First-principles data

* MnP-type PdSi [Pnma]: PBEsol+DMFT γ 1.104 mJ/(mol K²)
* CuNi3O4 [Cmmm]: r2SCAN+U, quasi-harmonic to first order, at constant pressure, with the electrons' part, if any r2SCAN+U isobaric heat capacity at room temperature 166.4 J/(mol K)